Simulation summary

Compound, Symmetry, Case, Theory, Electric field gradient V_zz at the K site [10²¹ V/m²], K quadrupolar asymmetry parameter η_Q, ³⁹K quadrupole coupling constant C_Q [MHz], ν_NQR(³⁹K) [MHz]
K2BaGe2Te2O12, P-3, element: K, DFT-r2SCAN, -6.12, 0.00, 8.92, 4.46